Calculated properties

SrCa2Se3 (P-3m1), F on Se's site, site 2d at 1/3 2/3 0.82 by r2SCAN+rVV10 with HSE06 band edges -> transition level above valence band (+1/0) 2.92 eV, transition level below conduction band (+1/0) 0.05 eV
SrYSi4N7 (P63mc), holes by HSE06 with spin–orbit coupling -> Seebeck coefficient at 300 K (doping 1e+18 per cm³) 682 μV/K, Seebeck coefficient at 300 K (doping 1e+19 per cm³) 484 μV/K, Seebeck coefficient at 300 K (doping 1e+20 per cm³) 287 μV/K
B-ditantalum pentoxide, germanium substitutional on tantalum (Ge_Ta), growth conditions giving the lowest defect formation energy by r2SCAN with HSE06 band edges -> formation energy with Fermi level at valence band top (charge +1) 1.78 eV, formation energy with Fermi level at valence band top (charge 0) 2.33 eV, formation energy with Fermi level at valence band top (charge -1) 3.37 eV
MoPt (P4/mmm) by v2-sregTM -> density of states within about 0.2 eV of the Fermi level 0.883 states/eV per atom, mean Fermi velocity 4.473 10⁵ m/s
Ni₂GaSnAl (Cm) by HSE (remark: doubtful: it includes the strain energy of another functional's geometry) -> energy relative to the P2/m order -12.83 meV/atom
a-Al₂O₃-Sc₂O₃-SiO₂ (31.8 mol% Sc₂O₃ and 18.2 mol% SiO₂, balance Al₂O₃) by r2SCAN+rVV10 (remark: a learned potential made the glass) -> Cahill-Pohl minimum thermal conductivity at 300 K 1.3 W/(m K), Cahill-Pohl minimum thermal conductivity at high temperature 1.6 W/(m K), longitudinal speed of sound 7.18 km/s, transverse speed of sound 3.89 km/s
C₁₆H₁₄O₆ (Pba2) by r2SCAN+rVV10 -> electron mass (along b) 4.9 m_e, electron mass (along c) 5.3 m_e, electron mass (along a) 22 m_e
HfIr₂Au (P4/mmm) by r²SCAN -> states at Fermi level with spin-orbit coupling 0.78 per eV per atom